Computed values

DFT-r2SCAN predicts that Sr3Ga4Al7 (C2/m, no. 12) has a volume-normalized absorption cross section of a small nanosphere in water (400–700 nm) of 11 μm²/μm³ and a volume-normalized absorption cross section of a small nanosphere in water (700–1350 nm) of 4.3 μm²/μm³. DFT-r2SCAN gives the LaPd5(11-20) surface (P6/mmm, no. 191) a workfunction of 4.2 eV. r2SCAN+U+rVV10 gives BeCo2O4 (Fd-3m, no. 227) a magnetization M of 0.0 Bohr magnetons per atom. DFT-r2SCAN predicts that CaGa2Al2 (I4/mmm, no. 139) has a pressure derivative of the highest mode frequency of 5.4 cm-1/GPa, a Grüneisen constant of the highest-frequency vibration of 1.18, a lowest Grüneisen parameter among modes from 50 cm-1 upward of 1.18 and a bulk modulus of 66 GPa. r2SCAN+rVV10 with HSE06 band edges gives interstitial Te in CaAgSbTe3 (P21/m) a zero-phonon line (ZPL) for electron capture at q = +1 of 0.67 eV, a Franck–Condon shift for electron capture at charge +1 of 0.19 eV, a mean phonon energy ħω for electron capture at q = +1 of 15 meV, a lower bound on the electron–phonon coupling strength (Huang–Rhys S) for electron capture at defect charge +1 of 13.1, a classical activation energy for non-radiative electron capture by a centre of charge +1 of 0.30 eV and a photoluminescence peak energy for radiative recombination of a conduction-band electron with the defect in charge state +1 of 0.48 eV. DFT-PBEsol gives beryllium monosulfide (BeS) (P42/mnm, no. 136) (+4.5% biaxial strain in the (001) plane) a lowest ω_opt(Γ) (< 0 if imaginary) of 93.77 1/cm, a lattice thermal conductivity (κ_xx + κ_yy + κ_zz)/3 at room temperature of 45.66 W/mK, a κ_L (⊥ c, 300 K) of 36.06 W/mK, a κ_ph ∥ c at room temperature of 64.87 W/mK and a mean phonon thermal conductivity κ_ph at room temperature, excluding phonon-isotope scattering of 47.19 W/mK. DFT-r2SCAN predicts that ZnAlPSe (R3m, no. 160) has a per-axis rms displacement of Zn atoms from equilibrium at 0 K of 0.048 Å, a per-axis rms displacement of Al atoms from equilibrium at 0 K of 0.051 Å, a per-axis rms displacement of P atoms from equilibrium at 0 K of 0.048 Å and a per-axis rms displacement of Se atoms from equilibrium at 0 K of 0.041 Å. DFT-r2SCAN gives the HgZn17PdTe18(010) surface (Pmn21, no. 31) a surface ionization potential (IP) of 4.9 eV. HSE06 + spin-orbit coupling predicts that electrons in Sr3CaTi4O12 (C2) has a Seebeck coefficient S at T = 600 K and doping concentration 1e+18 cm⁻³ of -710 uV/K, a Seebeck coefficient S at T = 600 K and doping concentration 1e+19 cm⁻³ of -512 uV/K, a Seebeck coefficient S at T = 600 K and doping concentration 1e+20 cm⁻³ of -318 uV/K and a Seebeck coefficient S at T = 600 K and doping concentration 1e+21 cm⁻³ of -142 uV/K. HISS predicts that Sr5PtAg2 (C2/c, no. 15) has a density of states within about 0.4 eV of the Fermi energy of 0.521 states/eV per atom. r2SCAN+rVV10 gives Co2ZrGe2 (I4/mmm, no. 139) (-0.8% biaxial strain in the (110) plane) a density of states within about 0.2 eV of the Fermi energy of 0.522 states/eV per atom, an E_strained − E_unstrained of 2.107 meV atom⁻¹ and a mean in-plane stress (negative in compression) of -3.019 GPa. DFT-r2SCAN gives BaSi7P10 (P1, no. 1) (at 300 K) a 50% thermal conductivity accumulation frequency of 43 1/cm and a 90% thermal conductivity accumulation frequency of 194 1/cm. DFT-HSE06 predicts that a (10-10) film of Zr3Ir2PdAl3 (about 12 Å thick (on the ordered crystal's own axes), with Ta for the outermost Zr) has a calculated bandgap of 0.0 eV. DFT-r2SCAN predicts that the (101) surface of Co4Pt (I4/m) (ending in Co over Co and Pt) has an isotropic surface stress f (tensile positive) of 0.7 N/m. DFT-r2SCAN predicts that RhPt4In (C2/m, no. 12) (remark: metallic, and in good metals electrons carry most of the heat) has a Pugh's ductility index (B/G) of 3.40, a longitudinal sound velocity of 4.29 km/s, a shear wave velocity of 1.98 km/s, an average sound speed v_avg of 2.23 km/s, a θ_D of 265 K and a theoretical minimum κ_L of 0.73 W/mK. DFT-r2SCAN gives Ba2(C3O3N3)(OCN) (P-1) an electron Fröhlich coupling constant of 5.72, a Fröhlich α (holes) of 18.5 and a mean energy of the longitudinal polar phonons of 36 meV. DFT-r2SCAN gives La2Sc4Si3O2 (I4/mmm, no. 139) an imaginary part of the interband dielectric function at 3 eV of 11 and an imaginary part of the interband dielectric function at 5 eV of 6.4. r2SCAN-L predicts that In4NAs3 (P21) has a calculated gap between the highest occupied and lowest unoccupied levels of 0.000 eV. PET-OMAD-S+D3(BJ) (machine-learned potential) predicts that Mg3Nb2O8 (R-3m, no. 166) has an average volume per atom of 12 Å^3/atom. DFT-r2SCAN gives LaCuAl3 (I4mm, no. 107) (remark: metallic, and in good metals electrons carry most of the heat) an electronic thermal conductivity κ_e at room temperature estimated using the Wiedemann-Franz law of 51 W/mK, a Pugh's ductility index (B/G) of 1.49, a longitudinal sound velocity of 5.82 km/s, a shear wave velocity of 3.47 km/s, an average sound speed v_avg of 3.84 km/s, a θ_D of 424 K and a theoretical minimum κ_L of 0.98 W/mK. DFT-HSE06 gives BaLa2BeO5 (P21/c, no. 14) a calculated bandgap of 5.4 eV. MS0 predicts that L12 CrPd3 (Pm-3m) (-1% uniaxial strain along [001]) has a density of states within about 0.4 eV of the Fermi energy of 1.034 states/eV per atom, a largest atomic spin magnetic moment of 3.347 μB, an E_strained − E_unstrained of 0.481 meV atom⁻¹ and a σ (uniaxial, tension positive) of -1.134 GPa. r2SCAN+U predicts that Ag6CoF12 (P-1) has a μ_0M_s of 0.043 T and a degree of spin polarisation at the Fermi energy of 100 %. DFT-r2SCAN gives YRh2PdB (P4/mmm, no. 123) a magnitude of e²qQ/h at the Pd site of 85.5 MHz, a highest nuclear quadrupole resonance frequency of palladium of 25.7 MHz, an electric field gradient V_zz at B of 0.40 ×10²¹ V/m², a B quadrupolar asymmetry parameter η_Q of 0.00, a magnitude of e²qQ/h at the B site of 0.397 MHz and a highest nuclear quadrupole resonance frequency of boron of 0.199 MHz. DFT-PBEsol gives ZrNi2In5 (I4/mmm, no. 139) (+1.5% biaxial strain in the (001) plane) a density of states within about 0.2 eV of the Fermi energy of 0.376 states/eV per atom, an E_strained − E_unstrained of 3.893 meV atom⁻¹ and a mean in-plane stress (negative in compression) of 2.213 GPa. MACE-MPA-0 (machine-learned potential) predicts that AgCo3Al4 (P4/mmm, no. 123) has a compression modulus of 156 GPa. DFT-r2SCAN predicts that Ni2Mn (P-3m1, no. 164) (remark: not the ground state) has a density of states within about 0.2 eV of the Fermi energy of 1.028 states/eV per atom, an average v_F of 2.583 10⁵ m/s, a DOS spin polarization near E_F of -70.07 % and a largest atomic spin magnetic moment of 3.663 μB. DFT (LDA) gives CaMg2Au2 (I4/mmm, no. 139) a lowest ω_opt(Γ) (< 0 if imaginary) of 73.81 1/cm. DFT-r2SCAN gives a neutral missing Nb atom in NbPt3 (I4/mmm, no. 139) (36-atom cell, Pt-rich) a defect formation enthalpy ΔH_f of 0.6 eV. DFT-r2SCAN predicts that the 121Sb Mössbauer resonance in Zr5CoSb3 (P63/mcm, no. 193) has a Sb Mössbauer isomer shift with respect to InSb of 1.86 mm/s, a Sb quadrupole coupling constant of 2.90 mm/s, an electric field gradient V_zz at Sb of -6.62 ×10²¹ V/m² and a Sb quadrupolar asymmetry parameter η_Q of 0.78. r2SCAN+U gives Mn15O20Br6 (Fm-3m, no. 225) a mean atoms-in-molecules (AIM) charge on Mn of 1.80 e, a mean atoms-in-molecules (AIM) charge on O of -1.17 e and a mean atoms-in-molecules (AIM) charge on Br of -0.62 e. rigid-ion Morse (force field) predicts that ScZn3AlO6 (R3m, no. 160) (-1.5% biaxial strain in the (11-20) plane) has an E_strained − E_unstrained of 3.783 meV atom⁻¹ and a mean in-plane stress (negative in compression) of -3.627 GPa.